Simulation summary

Compound	Symmetry	System	Functional	Remark	Result	measured
In(101)/corundum-type In₂O₃(0001) interface	-	-	r2SCAN+rVV10	this method failed a lab check: a work of adhesion's change between two substrates	W_sep 1.44 J m⁻²; work of adhesion (lesser of the work of separation and twice the metal surface energy) 1.03 J m⁻²; wetting angle θ 0 degrees	-
B3 aluminum arsenide	-	vanadium substitutional on Al	HSE	-	zero-phonon line for hole capture in charge state -1 1.70 eV; reorganisation energy λ for hole capture by a centre of charge -1 0.21 eV; mean phonon energy of the q → q + 1 hole-capture transition with q = -1 36 meV; HR factor S, lower limit (h⁺ capture, charge state -1) 5.8; classical energy barrier for hole capture by multiphonon emission at charge -1 2.67 eV; emission peak energy for radiative hole capture in charge state -1 1.49 eV	-
Mg₃Zn₂As₄	C2/m, No. 12	-	r²SCAN	-	average Bader volume of Mg 6.8 Å3; average Bader volume of Zn 15.1 Å3; average Bader volume of As 32.3 Å3	-
YAgGe	P6̄2m, No. 189	-	r²SCAN	-	average volume per atom 20.7 Å³/atom	-
zinc blende ZnTe	-	-	r²SCAN	-	NLO coefficient d_powder 45.0 pm/V; maximum second-order NLO coefficient d for co-polarized fundamental and SH waves 61.5 pm/V; index of refraction (n) 2.798; Miller's delta 0.141 pm/V	refractive index = 2.8 (zincblende, at 1030 nm)
Mg₃Ga₂Se₆	R3, No. 146	-	r²SCAN	-	G 17 GPa; Young's modulus of elasticity 45 GPa	-
Gd₇Ni₂Te₂	Imm2, No. 44	-	Boltzmann equation in r2SCAN	without scattering by electrons or spins; metallic, and in good metals electrons carry most of the heat; the lattice part leaves out scattering by electrons, so may be too high	max/min LTC anisotropy at 300 K (DFT-r2SCAN + BTE) 1.47; smallest principal value of the lattice thermal conductivity tensor at 300 K from the Boltzmann transport equation with r²SCAN 1.30 W m⁻¹ K⁻¹; r2SCAN direction-averaged lattice thermal conductivity κL at 300 K 1.53 W m⁻¹ K⁻¹	-
Cs5Tl9	P-62m	-	r²SCAN	-	shortest Tl–Tl distance 3.11 angstrom; nearest-neighbour Cs–Tl distance 3.94 angstrom	-
Ca₅Hg₃	I4/mcm, No. 140	-	r²SCAN	-	Hg 5d PDOS per atom integrated over occupied states 10; occupied Hg 5d band center relative to the Fermi level -7.67 eV	-
SrWON2	Pca21	-	r²SCAN	-	C44 107 GPa; C55 104 GPa; C66 82.5 GPa	-
interface between NiGe and β-Ga₂O₃(100)	-	-	r2SCAN with HSE06 band edges	this method failed its lab check	Ec − EF at the interface 0.33 eV; EF − Ev at the interface 3.85 eV	-
HfCuSiP	P4/nmm, No. 129	-	r²SCAN	-	average Bader volume of Hf 13.0 Å3; average Bader volume of Cu 11.1 Å3; average Bader volume of Si 17.2 Å3; average Bader volume of P 18.2 Å3	-
Y₂CuSn₄	Amm2, No. 38	-	r²SCAN	-	mean net atomic charge of Y from Bader analysis 1.61 e; mean net atomic charge of Cu from Bader analysis -0.51 e; mean net atomic charge of Sn from Bader analysis -0.68 e	-
AgCrHfS₄	Imma, No. 74	-	r²SCAN	-	b-axis electron effective mass 0.36 m0; electron effective mass along a 0.62 m0; me* along c 1.6 m0	-
YFe₂GeSi	I4mm, No. 107	-	r²SCAN	-	enthalpy of formation -0.53 eV per atom	-
Gd₃Cu₄Sn₄	Immm, No. 71	-	r²SCAN	-	R(450 nm) 50 %; R(550 nm) 48 %; R(633 nm) 49 %; R(650 nm) 49 %	-